According to r2SCAN+rVV10, with faces that a learned potential relaxed and DFT didn't, CsIr2Si2 (I4/mmm) has a formation energy of a 5 nm nanoparticle from MLIP-relaxed slabs (no DFT relaxation) of -0.271 eV atom⁻¹.